Computed values

r²SCAN, at 300 K with vibrations run on ScYSrTe4 (space group Pnma) finished: volume at 300 K with vibrations by r2SCAN = 33.32 Å³ per atom